* Ca2YRh9 [R-3m]: r2SCAN meta-GGA ωp 3.40 eV, r.m.s. Fermi speed 3.00 ×10⁵ m/s, product of electrical resistivity ρ and carrier mean free path λ 14.6 ×10⁻¹⁶ Ω m², lowest Drude plasma frequency 2.16 eV, maximum plasma energy ħω_p 3.88 eV, ρλ along the most favorable axis 11.9 ×10⁻¹⁶ Ω m²
* Mg₃Ni₂Pd [P4/mmm, no. 123]: r2SCAN meta-GGA ωp 5.98 eV, r.m.s. Fermi speed 8.21 ×10⁵ m/s, product of electrical resistivity ρ and carrier mean free path λ 11.8 ×10⁻¹⁶ Ω m², lowest Drude plasma frequency 5.93 eV, maximum plasma energy ħω_p 6.01 eV, ρλ along the most favorable axis 11.4 ×10⁻¹⁶ Ω m²
* C9H7ClN2 [P-1]: r2SCAN+rVV10 shortest C–H distance 1.08 Å, shortest C–N distance 1.29 Å, shortest C–Cl distance 1.75 Å
* P6/mmm ScB₂ (101̄1)/Pnma SrSnO₃ (001): r2SCAN+rVV10 minimum atom–atom distance between film and substrate 1.43 Å, interface dipole -0.45 eV